Computed values

ordered In0.5Ga1.5O3 [#8]; r2SCAN; largest linear electro-optic coefficient: 6.69 pm/V; largest EO figure of merit n³r: 48.9 pm/V; maximum electro-optic figure of merit n³r/ε (ε along the field): 2.59 pm/V
MoO2Br2 [Cc], holes; r²SCAN+SOC (remark: The undoped crystal's own electrons and holes change the coefficient by 10 μV/K or more up to 10¹⁸ per cm³ at 900 K, and the second set's often at heavier doping and lower temperature too. Those values hang on the gap, and on giving electrons and holes the same relaxation time. r2SCAN usually makes a gap too narrow. HSE06 gives these bands a gap of 1.98 eV); thermopower at 300 K for a doping level of 1e+18 cm⁻³: 589 uV/K; thermopower at 300 K for a doping level of 1e+19 cm⁻³: 393 uV/K; thermopower at 300 K for a doping level of 1e+20 cm⁻³: 213 uV/K; thermopower at 300 K for a doping level of 1e+21 cm⁻³: 91 uV/K
gamma-brass Cu9In4; HSE06; computed energy gap: 0.0 eV
AgF6MgZn [#15]; r2SCAN; Néel point: 10 K; mean-field transition temperature TMF: 16 K; paramagnetic Curie–Weiss temperature: -6.6 K; magnon band width: 11 meV; maximum magnon velocity: 6.1 km/s; lowest spin-wave speed c_min: 2.6 km/s
As4Ba5Cd2O2 [#12]; r²SCAN+rVV10; energy above hull (E_hull): 0.0 meV atom⁻¹; cohesive energy Ec: 4.07 eV atom⁻¹; volumetric mass density: 6.04 g/cm³
zincblende magnesium selenide; r²SCAN+rVV10; average Mg vibrational frequency ωav: 251 cm-1; average Se vibrational frequency ωav: 136 cm-1
Cu5Mg [#155]; r2SCAN; hyperbolic bandwidth: 0.00 eV; mean imaginary dielectric constant ε₂ due to interband transitions at wavelengths of 800 to 2500 nm: 23
Li2Mn(SO4)2 (lithium manganese sulfate) [#14]; r²SCAN+U; EFG Vzz (Li): -0.068 ×10²¹ V/m²; asymmetry parameter η of the Li EFG tensor: 0.04; modulus of the lithium nuclear quadrupole coupling e²Qq/h: 0.066 MHz; highest-frequency Li NQR line: 0.033 MHz; EFG Vzz (Mn): -2.36 ×10²¹ V/m²; asymmetry parameter η of the Mn EFG tensor: 0.53